First-principles data

At the rev-vdW-DF2 level, NbSn2S6 [P-31m] shows a cell volume (Z = 1) of 202.0 Å³.